Computed values

| formula | space group | method | result |
|---|---|---|---|
| PtNiFeGe | Pmmm, no. 47 | r2SCAN meta-GGA | energy above competing phases 112 meV/atom; states at Fermi level 0.38 per eV per atom |
| NaGeBr₃ | Cc, no. 9 | r2SCAN+rVV10 | energy above competing phases 19 meV/atom |
| Ni₂Mn | Pnma, no. 62 | r2SCAN meta-GGA | energy above competing phases 56 meV/atom; states at Fermi level 0.56 per eV per atom |
| Nb₆Zr₃Ge₂C₇ | R3̄m, no. 166 | r2SCAN meta-GGA | energy above competing phases 17 meV/atom; states at Fermi level 0.25 per eV per atom |
| AgTlF₆ | P1̄, no. 2 | r2SCAN meta-GGA | energy above competing phases 36 meV/atom |
| KFe3GeO7 | P3 | r2SCAN meta-GGA | energy above competing phases -1 meV/atom |
| Ni₉O₁₀ | C2/m, no. 12 | r2SCAN+U | energy above competing phases 38 meV/atom |
| Mn2FeNi | P4mm | r2SCAN meta-GGA | energy above competing phases 58 meV/atom; states at Fermi level 0.40 per eV per atom |
| V₃BC | Cmcm, no. 63 | r2SCAN meta-GGA | energy above competing phases 118 meV/atom; cohesive energy 6.15 eV/atom; states at Fermi level 0.63 per eV per atom |
| cubic Ca₂Si | - | r2SCAN meta-GGA | energy above competing phases -43 meV/atom |
| Al₂Rb₂H₃ | C2/m, no. 12 | r2SCAN meta-GGA | energy above competing phases 62 meV/atom |
| V₂AlS₄ | I4₁md, no. 109 | r2SCAN meta-GGA | energy above competing phases 1 meV/atom |
| Fe₂CuO₄ | Cm, no. 8 | r2SCAN meta-GGA | energy above competing phases 70 meV/atom; states at Fermi level 0.11 per eV per atom |
| IrAgF₆ | R3̄, no. 148 | r2SCAN+rVV10 | energy above competing phases -60 meV/atom; states at Fermi level 0.41 per eV per atom |
| Na2WO4 | C2/c | r2SCAN+rVV10 | energy above competing phases 28 meV/atom |
| ReNb₂B₂ | P4/mbm, no. 127 | r2SCAN meta-GGA | energy above competing phases -47 meV/atom; cohesive energy 7.29 eV/atom |
| NaPaXe2Br6 | Fm-3m | r2SCAN+rVV10 | energy above competing phases 26 meV/atom |
| SnRbTeCl | Pmn2₁, no. 31 | HSE06 hybrid DFT | energy above competing phases 43 meV/atom |
| Fe₆Si₂P | P6̄2m, no. 189 | DFT (PBE) | energy above competing phases 26 meV/atom |
| Os₃ReY₂ | P6₃/mmc, no. 194 | DFT (PBE) | energy above competing phases -5 meV/atom |
| TiHf₂ScN₅ | Cm, no. 8 | r2SCAN meta-GGA | energy above competing phases 26 meV/atom; cohesive energy 6.94 eV/atom |
| C5H3N2Cl5 | P1 | r2SCAN+D4 | energy above competing phases 176 meV/atom |
| Ti₂NaCO₂ | P3̄m1, no. 164 | r2SCAN meta-GGA | energy above competing phases -34 meV/atom; states at Fermi level 0.21 per eV per atom |
| MgNiH4 | Cmcm | r2SCAN meta-GGA | energy above competing phases 39 meV/atom; states at Fermi level 0.15 per eV per atom |